Computed values

| compound | space group | theory | calculated band gap [eV] |
|---|---|---|---|
| W2IrPt | Pmm2 | PBEsol | 0.0 |
| Ca2CoReO6 | P21/c | HSE06 | 1.2 |